At the r²SCAN level, tetragonal HfNb2Zn (#123) shows an optical absorption per unit volume of a small spherical particle in water between 400 and 700 nm of 12 μm²/μm³ and an optical absorption per unit volume of a small spherical particle in water between 700 and 1350 nm of 4.3 μm²/μm³.

According to r²SCAN, rhombohedral Ag4BiP10 (#160) has an optical absorption per unit volume of a small spherical particle in water between 400 and 700 nm of 7.9 μm²/μm³ and an optical absorption per unit volume of a small spherical particle in water between 700 and 1350 nm of 4.4 μm²/μm³.

According to r²SCAN, trigonal Mg6PdPt2 (#164) has an optical absorption per unit volume of a small spherical particle in water between 400 and 700 nm of 25 μm²/μm³ and an optical absorption per unit volume of a small spherical particle in water between 700 and 1350 nm of 3.3 μm²/μm³.

At the r²SCAN level, Ti5GaAl4 (P4/mmm) shows an optical absorption per unit volume of a small spherical particle in water between 400 and 700 nm of 16 μm²/μm³ and an optical absorption per unit volume of a small spherical particle in water between 700 and 1350 nm of 7.1 μm²/μm³.